Zr4C3O (Cmmm)
functional: DFT (r2SCAN)
unit cell volume: 205.3 Å³
number of formula units Z: 2
volume per atom: 12.83 Å³

B3CaN (P4/mbm)
functional: DFT (r2SCAN)
unit cell volume (20 atoms): 205.6 Å³

Ti2V3C4 (C2/m)
functional: DFT (PBEsol)
unit cell volume: 180.7 Å³
number of formula units Z: 2
volume per atom: 10.04 Å³

titanium orthosilicate (Cmmm)
functional: SevenNet-l3i5 (machine-learned potential)
unit cell volume: 112.0 Å³
number of formula units Z: 2

Ti2N2O (Cmc21)
functional: SevenNet-l3i5+D3(BJ) (machine-learned potential)
unit cell volume (20 atoms): 325.6 Å³

GaNaS4Sn (I-4)
functional: hybrid DFT (HSE06)
unit cell volume: 370.0 Å³
number of atoms in the cell: 14

Ag2Ba3Ge3 (Cmcm)
functional: DFT (r2SCAN)
unit cell volume: 953.3 Å³
number of atoms in the cell: 32

BC3Hf2Zr4 (C2)
functional: PET-OMAD-S (machine-learned potential)
unit cell volume: 310.4 Å³
number of formula units Z: 2

CdS (P63mc)
functional: DFT (r2SCAN)
unit cell volume: 406.3 Å³
number of atoms in the cell: 16
volume per atom: 25.39 Å³

lanthanum polonide (Fm-3m)
functional: hybrid DFT (HSE06)
unit cell volume: 288.6 Å³
number of formula units Z: 4

Ni4Bi2S (P63/mmc)
functional: r2SCAN+rVV10
unit cell volume (14 atoms): 219.4 Å³
volume per atom: 15.67 Å³

Al12C12HfZr2 (P-31m)
functional: DFT (r2SCAN)
unit cell volume (27 atoms): 317.8 Å³
volume per atom: 11.77 Å³

Cu3Ga2Sr (Cmcm)
functional: DFT (r2SCAN)
unit cell volume: 421.2 Å³
number of atoms in the cell: 24

Ni3AuC (Pm-3m)
functional: DFT (PBEsol)
unit cell volume: 54.48 Å³
number of atoms in the cell: 5

CoGe4Ni2Pd (Pm)
functional: DFT (PBEsol)
unit cell volume (8 atoms): 109.6 Å³
volume per atom: 13.70 Å³

K2TeO2F4 (I4/m)
functional: hybrid DFT (HSE06)
unit cell volume (18 atoms): 321.2 Å³
volume per atom: 17.84 Å³

TaSi (I41md)
functional: DFT (r2SCAN)
unit cell volume: 135.4 Å³
number of formula units Z: 4
volume per atom: 16.92 Å³

AlIS (P21/m)
functional: HSE06+D3(BJ)
unit cell volume (6 atoms): 169.1 Å³

cubic aluminum arsenide
functional: r2SCAN0
unit cell volume (Z = 4): 181.0 Å³

Si3GeSn2 (Imm2)
functional: DFT (PBEsol)
unit cell volume: 296.4 Å³
number of formula units Z: 2

O2SrTl2 (R-3m)
functional: optB86b-vdW
unit cell volume (hexagonal axes): 312.3 Å³
number of formula units Z: 3

CdHg5S2Te4 (P3m1)
functional: DFT (r2SCAN)
unit cell volume (Z = 1): 385.9 Å³

Mo3ReS8 (P-6m2)
functional: PBE+D3(BJ)
unit cell volume: 205.6 Å³
number of atoms in the cell: 12

ordered Sn0.5Ge0.5Si2N4 (Pm)
functional: DFT (PBE)
unit cell volume (14 atoms): 167.1 Å³